Calculated properties

ZrO₂-HfO₂-Al₂O₃ glass (molar ratio 46.5:37.2:16.3); r²SCAN with HSE06's shift (remark: a learned potential made the glass); theoretical Tauc gap: 5.340 eV; refractive index at 633 nm: 2.052
Se₆₃As₁₅Ge₁₂Te₁₀ glass; r²SCAN with HSE06's shift (remark: a learned potential made the glass; this method failed a lab check: Tauc gap, between like materials); theoretical Tauc gap: 1.415 eV
amorphous Ge20Te53Se27; r²SCAN with HSE06's shift (remark: a learned potential made the glass; this method failed a lab check: Tauc gap, between like materials); theoretical Tauc gap: 0.957 eV
La₂O₃-Al₂O₃-Nb₂O₅ glass (molar ratio 55:25:20); r²SCAN with HSE06's shift (remark: a learned potential made the glass); theoretical Tauc gap: 4.797 eV; refractive index at 633 nm: 2.003